Simulation summary

Crystal  experimental value  Method  Remark  Result
TiO (20-1) on top of AlSb (100)  -  r2SCAN+rVV10 with HSE06 band edges  this method failed a lab check: a barrier's change between two metals on one substrate  electron barrier height 0.91 eV; hole barrier height 0.65 eV
amorphous Zn0.6Hf0.4O1.4 on Si  -  r2SCAN with hybrid band edges  a learned potential made the glass; this method failed its lab check  CBO (Zn<sub>0.6</sub>Hf<sub>0.4</sub>O<sub>1.4</sub> relative to Si) 0.155 eV; VBO (hole barrier) 3.345 eV
TiC (100) on top of Ga<sub>2</sub>AsP (100) [zincblende (110)], coincidence cell 3  -  r2SCAN+rVV10 with HSE06 band edges  this method failed a lab check: a barrier's change between two metals on one substrate  electron barrier height 0.941 eV; hole barrier height 0.819 eV
Gd<sub>2</sub>BiO<sub>2</sub> (001) on top of Cu<sub>2</sub>HgSiTe<sub>4</sub> (001)  -  r2SCAN+rVV10 with HSE06 band edges  this method failed a lab check: a barrier's change between two metals on one substrate; 4f levels left out  electron barrier height 0.46 eV; hole barrier height 0.23 eV
Pt2Si on Si(110), with segregated Te  -  r2SCAN with HSE06 band edges  this method failed its lab check  electron barrier height 0.38 eV; hole barrier height 0.74 eV
Nb (110) on top of ZnSiAs<sub>2</sub> (101)  -  r2SCAN+rVV10 with HSE06 band edges  this method failed a lab check: a barrier's change between two metals on one substrate  electron barrier height 0.96 eV; hole barrier height 0.74 eV
interface between Mg<sub>2</sub>Er and GaN (000-1)  -  r2SCAN with HSE06 band edges  this method failed its lab check; 4f levels left out  electron barrier height 0.17 eV; hole barrier height 2.98 eV
interface between VP and 3C-SiC (100)  -  r2SCAN with HSE06 band edges  this method failed its lab check  electron barrier height 0.61 eV; hole barrier height 1.61 eV
Pt(111) on HfO2(110) (polar orthorhombic hafnia structure)  Pt on HfO2: Schottky barrier for electrons 3.3 eV (film, from band gap minus valence band offset, XPS)  r2SCAN+rVV10 with HSE06 band edges  -  electron barrier height 3.49 eV
ML h-BN contacted by ZrSiS  -  r2SCAN+rVV10 with HSE06 band edges  -  electron barrier height 3.655 eV; hole barrier height 1.966 eV
Fm-3m Ag(111) on Pnma InSbS3(001)  -  r2SCAN+rVV10 with HSE06 band edges  this method failed a lab check: a barrier's change between two metals on one substrate  electron barrier height 0.269 eV; hole barrier height 1.88 eV
ML WSi<sub>2</sub>N<sub>4</sub> contacted by TiN (100)  -  r2SCAN+rVV10 with HSE06 band edges  this method failed a lab check: a barrier's change between two contacts, against spectra  electron barrier height 0.065 eV; hole barrier height 2.629 eV